First-principles data

Ga1 In1 N3 Sc1 [Imm2, orthorhombic]
functional: PET-OMAD-S (machine-learned potential)
unit cell volume: 133.6 Å³
number of atoms in the cell: 12
volume per atom: 11.13 Å³

C5H13Cl3N2Cd [P21]
functional: SevenNet-0+D3(BJ) (machine-learned potential)
cell volume (Z = 2): 526.9 Å³

hexagonal close-packed Na
functional: r²SCAN+D3(BJ)
volume of the conventional unit cell: 72.53 Å³
number of atoms in the cell: 2
volume per atom: 36.27 Å³

Sn3WS2Se3 [P3m1]
functional: rVV10
cell volume V (9 atoms): 223.6 Å³

AuCu3-type ScIn3 [Pm-3m, cubic]
functional: DFT-PBEsol
unit cell volume (Z = 1): 88.35 Å³

K4HCl3 [Pm-3m]
functional: DFT-PBEsol
cell volume V: 231.6 Å³
number of formula units Z: 1

Ag3 O3 Sb1 [R3c, rhombohedral]
functional: DFT-PBEsol
volume of the unit cell (hexagonal axes): 605.5 Å³
number of atoms in the cell: 42
volume per atom: 14.42 Å³

Ru2 Sb2 Y1 [I4/mmm, tetragonal]
functional: PET-OMat-S (machine-learned potential)
unit-cell volume (10 atoms): 213.0 Å³